At the DFT (r2SCAN) level, LaMgAu₄Al₂ intermetallic (R-3m) shows an interband ε2 (3 eV) of 12 and an interband ε2 (5 eV) of 5.3.
According to DFT (r2SCAN), Au₂GaSb (gold gallium antimonide) (R3m) has an interband ε2 (0.5 eV) of 37, an interband ε2 (0.75 eV) of 45, an interband ε2 (1 eV) of 51, an interband ε2 (1.25 eV) of 54, an interband ε2 (1.5 eV) of 50 and an interband ε2 (2 eV) of 23.
According to DFT (r2SCAN), Chevrel-phase NdMo₆Se₈ has an interband ε2 (0.5 eV) of 7.4, an interband ε2 (0.75 eV) of 4.0, an interband ε2 (1 eV) of 2.5, an interband ε2 (1.25 eV) of 3.9, an interband ε2 (1.5 eV) of 4.6 and an interband ε2 (2 eV) of 11.
At the r²SCAN+rVV10 level, Ti₃Se₂S₄ (P3m1) shows an interband ε2 (0.5 eV) of 1.3, an interband ε2 (0.75 eV) of 8.3, an interband ε2 (1 eV) of 10, an interband ε2 (1.25 eV) of 12, an interband ε2 (1.5 eV) of 21 and an interband ε2 (2 eV) of 13.
According to DFT (r2SCAN), Sc₄Ni₃Au intermetallic (R-3m) has an interband ε2 (3 eV) of 10 and an interband ε2 (5 eV) of 8.9.
According to DFT (r2SCAN), Ti3Rh4In (Pmma) has an interband ε2 (0.5 eV) of 70, an interband ε2 (0.75 eV) of 45, an interband ε2 (1 eV) of 33, an interband ε2 (1.25 eV) of 27, an interband ε2 (1.5 eV) of 20 and an interband ε2 (2 eV) of 17.
According to DFT (r2SCAN), Ti₂RhPdAl₂ intermetallic (P-6m2) has an interband ε2 (3 eV) of 10 and an interband ε2 (5 eV) of 7.5.
According to DFT (r2SCAN), Sc₄In₃Si (scandium indium silicide) (Pmm2) has an interband ε2 (0.5 eV) of 54, an interband ε2 (0.75 eV) of 24, an interband ε2 (1 eV) of 20, an interband ε2 (1.25 eV) of 19, an interband ε2 (1.5 eV) of 16 and an interband ε2 (2 eV) of 15.
At the DFT (r2SCAN) level, Mg₄Ag₁₅In intermetallic (P4/mmm) shows an interband ε2 (0.5 eV) of 47, an interband ε2 (0.75 eV) of 13, an interband ε2 (1 eV) of 5.6, an interband ε2 (1.25 eV) of 3.0, an interband ε2 (1.5 eV) of 1.8 and an interband ε2 (2 eV) of 2.2.
According to DFT (r2SCAN), Ni₅AlSi (nickel aluminum silicide) (P4/mmm) has an interband ε2 (3 eV) of 9.2 and an interband ε2 (5 eV) of 7.3.
At the DFT (r2SCAN) level, NiPtCuGa intermetallic (F-43m) shows an interband ε2 (0.5 eV) of 42, an interband ε2 (0.75 eV) of 18, an interband ε2 (1 eV) of 18, an interband ε2 (1.25 eV) of 19, an interband ε2 (1.5 eV) of 17 and an interband ε2 (2 eV) of 15.
According to DFT (r2SCAN), Cu2InSn2 (C2/c) has an interband ε2 (0.5 eV) of 124, an interband ε2 (0.75 eV) of 101, an interband ε2 (1 eV) of 72, an interband ε2 (1.25 eV) of 62, an interband ε2 (1.5 eV) of 52 and an interband ε2 (2 eV) of 26.
At the DFT (r2SCAN) level, Ti₂Ru₃Al intermetallic (P4/mmm) shows an interband ε2 (0.5 eV) of 21, an interband ε2 (0.75 eV) of 9.2, an interband ε2 (1 eV) of 8.4, an interband ε2 (1.25 eV) of 5.4, an interband ε2 (1.5 eV) of 13 and an interband ε2 (2 eV) of 23.
At the DFT (r2SCAN) level, CaAg₆Ge₂ (calcium silver germanide) (P4/mmm) shows an interband ε2 (3 eV) of 6.6 and an interband ε2 (5 eV) of 4.9.